Calculated properties

La<sub>2</sub>Fe<sub>2</sub>Co<sub>15</sub> (R-3m, rhombohedral) was studied in DFT-r2SCAN, where its energy above hull equals 54 meV/atom, its cohesive energy equals 4.65 eV/atom, its states at Fermi level equals 0.73 per eV per atom, its unenhanced Sommerfeld coefficient equals 32.9 mJ/(mol K²) and its density equals 8.37 g/cm³. Within DFT-r2SCAN, Ce<sub>5</sub>UN<sub>6</sub> (C2/m, monoclinic) is found to have an energy above hull of 0.0 meV/atom, a cohesive energy of 6.20 eV/atom, a states at Fermi level of 0.49 per eV per atom, an unenhanced Sommerfeld coefficient of 13.8 mJ/(mol K²), a density of 8.81 g/cm³ and a formation energy with spin-orbit coupling of -1.709 eV/atom. Within DFT-r2SCAN, TiAgZn<sub>6</sub> (P4/mmm, tetragonal) is found to have an energy above hull of 27 meV/atom, a cohesive energy of 2.16 eV/atom, a states at Fermi level of 0.31 per eV per atom, an unenhanced Sommerfeld coefficient of 5.92 mJ/(mol K²) and a density of 7.73 g/cm³. Within DFT-r2SCAN, HfMn<sub>10</sub>Si<sub>2</sub> (Cmcm, orthorhombic) is found to have an energy above hull of 86 meV/atom, a cohesive energy of 3.86 eV/atom, a states at Fermi level of 0.58 per eV per atom, an unenhanced Sommerfeld coefficient of 17.9 mJ/(mol K²), a density of 7.24 g/cm³ and a formation energy with spin-orbit coupling of -0.168 eV/atom. MnFeIrAl (F-43m, cubic) was studied in DFT-r2SCAN, where its energy above hull equals 87 meV/atom, its cohesive energy equals 5.10 eV/atom, its states at Fermi level equals 0.43 per eV per atom, its unenhanced Sommerfeld coefficient equals 4.08 mJ/(mol K²), its density equals 10.4 g/cm³ and its formation energy with spin-orbit coupling equals -0.444 eV/atom. Sr<sub>3</sub>SnN (Cmmm, orthorhombic) was studied in r2SCAN+rVV10, where its energy above hull equals 14 meV/atom, its cohesive energy equals 3.63 eV/atom, its states at Fermi level equals 0.08 per eV per atom, its unenhanced Sommerfeld coefficient equals 0.90 mJ/(mol K²), its density equals 4.70 g/cm³ and its formation energy with spin-orbit coupling equals -0.814 eV/atom. Within DFT-r2SCAN, SrNiRuSi2 (I-4m2) is found to have an energy above hull of 19 meV/atom, a cohesive energy of 5.07 eV/atom, a states at Fermi level of 0.31 per eV per atom, an unenhanced Sommerfeld coefficient of 3.65 mJ/(mol K²) and a density of 5.76 g/cm³. K<sub>3</sub>Pd<sub>3</sub>P<sub>2</sub> (R-3m, rhombohedral) was studied in DFT-r2SCAN, where its energy above hull equals 0.0 meV/atom, its cohesive energy equals 3.21 eV/atom, its states at Fermi level equals 0.47 per eV per atom, its unenhanced Sommerfeld coefficient equals 8.88 mJ/(mol K²) and its density equals 4.36 g/cm³.